Calculated properties

niobium(110) (Im-3m)/aluminum tetraoxycarbide (110) (Cmc21), lattice match 2 by r2SCAN+rVV10 with HSE06 band edges (remark: this method failed a lab check: a barrier's change between two metals on one substrate) -> n-type Schottky barrier 2.07 eV, p-type Schottky barrier 3.14 eV
gamma-CoV2O6 (P-1) by r2SCAN+U (remark: without LO-TO splitting) -> top zone-centre optical mode 991 cm-1
Fe2K4O5 (P21/c), temperature: 300 K by r2SCAN+U -> frequency at which the normalised accumulated lattice thermal conductivity reaches 50% 48 cm-1, frequency at which the normalised accumulated lattice thermal conductivity reaches 90% 184 cm-1
AgCoO6Se2 (P21/c) by r2SCAN+U -> largest local moment 2.59 μ_B
Mg2STe (R3m) by r2SCAN+rVV10 -> E_form -1.3 eV/atom
Ga4LaPd6 (P-6m2), (0001) facet, LaPd3Ga termination above Pd3Ga3 by DFT-r2SCAN -> electron work function 3.5 eV
AuBS2 (C2/c) by r2SCAN+rVV10 -> atomic volume 21 A^3/atom
Ag2ZnGeTe4 (I-4), temperature: 600, bands: hse06, carriers: holes, doping: 19 by r2SCAN's bands fitted to HSE06's (with spin-orbit coupling) -> SOC-included HSE06 gap of the input bands 0.68 eV
AgRuSb6 (C2/m) by r2SCAN+rVV10 -> DOS at E_F with SOC 0.43 per eV per atom
B2CsH8Tl (R-3m) by DFT-r2SCAN -> elastic stiffness C11 24.8 GPa, elastic stiffness C12 10.1 GPa, elastic stiffness C13 11.5 GPa, elastic stiffness C33 18.8 GPa, elastic stiffness C44 10.4 GPa, elastic stiffness C14 5.1 GPa
Ga2Ni2Pb (P63/mmc) by DFT-r2SCAN -> E_form -0.1 eV/atom
Fe2CoRu (Fm-3m), (110) surface, slab: large by learned potential, on a structure that it relaxed and DFT didn't -> E_ads(N) from an ML potential on its own relaxed geometry without DFT relaxation -0.94 eV, E_ads(O) from an ML potential on its own relaxed geometry without DFT relaxation -0.58 eV, ΔΔE_ads(N − O) with both relaxation and energies from a machine-learning interatomic potential and no DFT relaxation -0.35 eV
Br2CuFRb (P21/m) by r2SCAN+rVV10 shifted to the HSE06 gap -> calculated offset of the absorption onset above the band gap 0.01 eV, direct absorption coefficient at 589 nm 0.00 per μm, limiting efficiency of a 0.5-micrometre-thick solar cell based on the direct absorption spectrum 16.7 %
indium gallium zinc oxide (P2/m), lithium–gallium defect pair (Li_{Zn}–Ga_{Zn}), ordered alloy phase by PBE0 -> (+1/0) donor level above the valence band 0.62 eV
LaO6Se2 (P21/c) by DFT-r2SCAN -> average Bader volume per La atom 18.4 Å^3, average Bader volume per Se atom 14.7 Å^3, average Bader volume per O atom 16.2 Å^3
BaAl2Te4 (P4/nbm), Te vacancy, in the growth that favours it most by r2SCAN+rVV10 with HSE06 band edges (remark: further charges may be stable) -> formation energy at the VBM for charge state +2 0.18 eV, formation energy at the VBM for charge state +1 1.09 eV, formation energy at the VBM for charge state 0 1.80 eV